First-principles data

Q: What does r2SCAN give for AuIn4 in Ccce?
A: The cell volume (Z = 4) is 497.5 Å³ and the volume per atom is 24.87 Å³.

Q: What does r2SCAN+rVV10 give for In24ReAs7Se24 in #1?
A: The cell volume (56 atoms) is 1590 Å³.

Task: estimate the r2SCAN result for ordered Ta1.5Nb0.5N3 in #35.
Answer: cell volume (20 atoms) 204.6 Å³

Q: What does LDA give for Ga3AlN3P in #156?
A: The cell volume is 102.4 Å³ and the number of formula units Z is 1.